Simulation summary

Calculations on CuO (copper(II) oxide) (space group P4₂/mmc, No. 131) ((110) plane strained biaxially by +2.25%, remaining dimensions unchanged) with PBEsol+DMFT yield a max. long-lived d moment (PM state) of 0.843 μ_B and a largest instantaneous d-shell magnetic moment of 0.942 μ_B.

With PBEsol+DMFT, we obtain for FeSn8 (space group P-62m) a max. long-lived d moment (PM state) of 0.629 μ_B, a largest instantaneous d-shell magnetic moment of 1.849 μ_B and a mass enhancement factor of 1.294.

With PBEsol+DMFT, we obtain for Sc₃Ti₃W₂Zn₄ (space group I4/mmm, No. 139) a max. long-lived d moment (PM state) of 0.747 μ_B, a largest instantaneous d-shell magnetic moment of 1.890 μ_B and a mass enhancement factor of 1.211.

Calculations on Al_Ge in Ni₇Ge (space group Fm3̄m, No. 225) (1 of 4 replaced) with PBEsol+DMFT yield a max. long-lived d moment (PM state) of 0.272 μ_B and a largest instantaneous d-shell magnetic moment of 1.049 μ_B.

With PBEsol+DMFT, we obtain for Ba2MnWO6 (space group I4/mmm) (remark: not the ground state) a max. long-lived d moment (PM state) of 4.779 μ_B and a largest instantaneous d-shell magnetic moment of 4.802 μ_B.

With PBEsol+DMFT, we obtain for SrMnCoP₂ (space group I4̄m2, No. 119) (in the unit cell of SrMnIrP₂) a max. long-lived d moment (PM state) of 0.582 μ_B, a largest instantaneous d-shell magnetic moment of 2.063 μ_B and a mass enhancement factor of 1.454.

Calculations on NiPt2Fe (space group P4/mmm) with PBEsol+DMFT yield a max. long-lived d moment (PM state) of 2.815 μ_B and a largest instantaneous d-shell magnetic moment of 2.979 μ_B.

Calculations on TiReSTe3 (space group P3m1) with PBEsol+DMFT yield a max. long-lived d moment (PM state) of 0.117 μ_B, a largest instantaneous d-shell magnetic moment of 1.550 μ_B and a mass enhancement factor of 1.056.

With PBEsol+DMFT, we obtain for Au₄Co₃ (space group I4/mmm, No. 139) a max. long-lived d moment (PM state) of 1.702 μ_B and a largest instantaneous d-shell magnetic moment of 1.888 μ_B.

Calculations on Fe₅CoPd₂Ni₂ (space group P4/mmm, No. 123) (+1% (001) biaxial strain) with PBEsol+DMFT yield a max. long-lived d moment (PM state) of 2.630 μ_B and a largest instantaneous d-shell magnetic moment of 2.813 μ_B.

Calculations on MnNi6Ga (space group P4/mmm) with PBEsol+DMFT yield a max. long-lived d moment (PM state) of 3.260 μ_B and a largest instantaneous d-shell magnetic moment of 3.492 μ_B.

With PBEsol+DMFT, we obtain for WMoO₅ (space group Pmma, No. 51) a max. long-lived d moment (PM state) of 0.337 μ_B, a largest instantaneous d-shell magnetic moment of 1.666 μ_B and a mass enhancement factor of 1.220.